{"formula": "RbLi2Sb", "sg": "#166", "xc": "HSE12", "unit-cell volume (hexagonal axes, 12 atoms) [Å³]": 357.5}
{"formula": "GaO", "sg": "#139", "xc": "r2SCAN", "unit-cell volume [Å³]": 109.5, "number of atoms in the cell": 8}